DFT results

Task: estimate the DFT (PBEsol) result for MgAg₂SnS₄ (space group I4̄2m).
Answer: E_f -0.55 eV/atom

Q: What does HSE06 hybrid DFT give for AgCuZnSiTe₄ (space group I4̄)?
A: The E_f is -0.31 eV/atom.